Calculated properties

According to r2SCAN+rVV10, InAlS3 (space group Cmc2_1) has a vibrational free energy (50 K) of 42 meV/atom, a vibrational free energy (100 K) of 39 meV/atom, a vibrational free energy (200 K) of 25 meV/atom, a vibrational free energy (600 K) of -115 meV/atom and a vibrational free energy (1000 K) of -326 meV/atom.
At the r2SCAN+rVV10 level, AgAuS2 (space group C2/m) shows a vibrational free energy (50 K) of 32 meV/atom, a vibrational free energy (100 K) of 26 meV/atom, a vibrational free energy (200 K) of 3 meV/atom, a vibrational free energy (298 K) of -30 meV/atom, a vibrational free energy (600 K) of -174 meV/atom and a vibrational free energy (1000 K) of -424 meV/atom.
At the r²SCAN level, NiTi2S4 (space group C2/m) shows a vibrational free energy (50 K) of 43 meV/atom, a vibrational free energy (100 K) of 41 meV/atom, a vibrational free energy (200 K) of 29 meV/atom, a vibrational free energy (298 K) of 7 meV/atom, a vibrational free energy (600 K) of -101 meV/atom and a vibrational free energy (1000 K) of -303 meV/atom.
At the r²SCAN level, BiMg2O2(PO4) (space group Pnma) shows a vibrational free energy (50 K) of 80 meV/atom, a vibrational free energy (100 K) of 78 meV/atom, a vibrational free energy (200 K) of 70 meV/atom, a vibrational free energy (298 K) of 54 meV/atom, a vibrational free energy (600 K) of -26 meV/atom and a vibrational free energy (1000 K) of -185 meV/atom.
According to r²SCAN, Sr4Mg6F19 (space group I23) has a vibrational free energy (50 K) of 48 meV/atom, a vibrational free energy (100 K) of 46 meV/atom, a vibrational free energy (200 K) of 33 meV/atom, a vibrational free energy (298 K) of 11 meV/atom, a vibrational free energy (600 K) of -95 meV/atom and a vibrational free energy (1000 K) of -294 meV/atom.
At the r2SCAN+U level, CrF3 (space group R-3c) shows a vibrational free energy (50 K) of 63 meV/atom, a vibrational free energy (100 K) of 61 meV/atom, a vibrational free energy (200 K) of 53 meV/atom, a vibrational free energy (298 K) of 37 meV/atom, a vibrational free energy (600 K) of -49 meV/atom and a vibrational free energy (1000 K) of -219 meV/atom.
At the r²SCAN level, Li2TiF6 (space group P42/mnm) shows a vibrational free energy (50 K) of 58 meV/atom, a vibrational free energy (100 K) of 57 meV/atom, a vibrational free energy (200 K) of 47 meV/atom, a vibrational free energy (298 K) of 30 meV/atom, a vibrational free energy (600 K) of -62 meV/atom and a vibrational free energy (1000 K) of -240 meV/atom.
According to r2SCAN+rVV10, Te2SO7 (space group Pmn21) has a vibrational free energy (50 K) of 79 meV/atom, a vibrational free energy (100 K) of 76 meV/atom, a vibrational free energy (200 K) of 66 meV/atom, a vibrational free energy (298 K) of 48 meV/atom, a vibrational free energy (600 K) of -40 meV/atom and a vibrational free energy (1000 K) of -210 meV/atom.